DFT results

Rb₂As₂Cl₃F₅ (P1, triclinic) was studied in PET-MAD-S 1.6 (machine-learned potential), where its unit cell volume (12 atoms) equals 308.4 Å³ and its volume per atom equals 25.70 Å³.